Simulation summary

Task: estimate the r2SCAN+rVV10 result for In3SbTe2 (I4/mmm).
Answer: unit cell volume 345.7 Å³, number of atoms in the cell 12 and volume per atom 28.81 Å³

Task: estimate the r2SCAN result for BaMg₄GeAs₂ (P4/mmm).
Answer: unit cell volume (8 atoms) 195.0 Å³

Task: estimate the LDA result for Sr₂VInAl₂S₈ (P-42m).
Answer: unit cell volume (Z = 1) 319.4 Å³ and volume per atom 22.81 Å³

Q: What does PBEsol give for Rb₂SrSnTe₄ (I-42m)?
A: The unit cell volume is 597.8 Å³ and the number of formula units Z is 2.

Task: estimate the PBE result for NaNiTiCl₇ (P-1).
Answer: unit cell volume (Z = 2) 636.4 Å³ and volume per atom 31.82 Å³

Q: What does r2SCAN give for In₅Al₂As₅Sb₂ (R3m)?
A: The unit cell volume (hexagonal axes, 42 atoms) is 1205 Å³.

Q: What does MACE-MPA-0 (machine-learned potential) give for Cs₃CuAu₂Zr₃N₆ (C222)?
A: The unit cell volume (Z = 2) is 652.1 Å³.

Q: What does SevenNet-l3i5 (machine-learned potential) give for NbAs (I41md)?
A: The unit cell volume (Z = 4) is 142.8 Å³.

Q: What does r2SCAN+rVV10 give for NiAs-type IrSb?
A: The unit cell volume is 77.40 Å³, the number of formula units Z is 2 and the volume per atom is 19.35 Å³.

Q: What does GFN1-xTB (tight binding) give for WMo₃S₈ (Pmm2) (remark: doubtful: it relaxed to a cell whose proportions differ from the given one's by over 8%)?
A: The unit cell volume is 210.9 Å³, the number of atoms in the cell is 12 and the volume per atom is 17.57 Å³.

Q: What does HSE06 give for RuAl₂ (Fddd)?
A: The unit cell volume (24 atoms) is 326.9 Å³.

Q: What does r2SCAN give for SrZn2O3 (Pmn21)?
A: The unit cell volume (Z = 2) is 165.5 Å³.

Task: estimate the r2SCAN result for ErPdB₄ (Imma).
Answer: unit cell volume (Z = 8) 521.3 Å³ and volume per atom 10.86 Å³

Q: What does GFN1-xTB (tight binding) give for CuPt-type InGaP₂?
A: The unit cell volume (hexagonal axes, 12 atoms) is 289.4 Å³.

Q: What does LDA give for YbPO₄ (I4₁/amd)?
A: The unit cell volume is 269.8 Å³ and the number of atoms in the cell is 24.

Task: estimate the r2SCAN result for Zr₅TcZn₄ (P4/mmm).
Answer: unit cell volume 182.7 Å³ and number of atoms in the cell 10

Q: What does r2SCAN give for LaTi₂Ir₂ (I4/mmm)?
A: The unit cell volume is 200.4 Å³ and the number of atoms in the cell is 10.

Q: What does r2SCAN+rVV10 give for LaPtSi (I41md)?
A: The unit cell volume is 264.0 Å³ and the number of formula units Z is 4.

Task: estimate the MS0 result for CsAgH2I4 (I422).
Answer: unit cell volume 570.0 Å³ and number of formula units Z 2

Q: What does r2SCAN+U give for BaFe2O(BO3)2 (R32)?
A: The unit cell volume (hexagonal axes, Z = 3) is 585.0 Å³ and the volume per atom is 16.25 Å³.

Task: estimate the r2SCAN+rVV10 result for Sc₅GeSe₅ (C2/m).
Answer: unit cell volume 480.7 Å³ and number of atoms in the cell 22

Q: What does r2SCAN-L give for CoSi (Pnma)?
A: The unit cell volume (Z = 4) is 91.90 Å³.

Task: estimate the LDA result for GeSi₄C (Cm).
Answer: unit cell volume 194.4 Å³ and number of atoms in the cell 12

Q: What does PBE+D3 give for cubic GeTe (Fm-3m)?
A: The unit cell volume (Z = 4) is 207.9 Å³.

Q: What does r2SCAN+rVV10 give for NH₄Mo₇S₁₄·3NH₃ (P3)?
A: The unit cell volume is 581.0 Å³ and the number of atoms in the cell is 38.

Q: What does r2SCAN+rVV10 give for Cs₆Ta₅NbBrF₃₅ (P1)?
A: The unit cell volume (Z = 1) is 859.2 Å³.

Q: What does PET-OMat-S (machine-learned potential) give for Sc₂InTe₂S₂ (C2/m)?
A: The unit cell volume (Z = 2) is 392.2 Å³.

Task: estimate the r2SCAN result for TlAlW2O8 (P-3m1).
Answer: unit cell volume (Z = 1) 198.9 Å³

Task: estimate the HSE06 result for ThHgAsP (P3m1).
Answer: unit cell volume (Z = 1) 108.9 Å³ and volume per atom 27.23 Å³

Q: What does PET-OMat-S (machine-learned potential) give for CoNiGe2Si2 (R3m)?
A: The unit cell volume (hexagonal axes, 18 atoms) is 254.6 Å³.

Q: What does PBEsol give for SmMnGa (P4/nmm)?
A: The unit cell volume (Z = 2) is 121.2 Å³.

Q: What does rev-vdW-DF2 give for CaSnF₆ (P2₁/c)?
A: The unit cell volume (Z = 2) is 271.5 Å³ and the volume per atom is 16.97 Å³.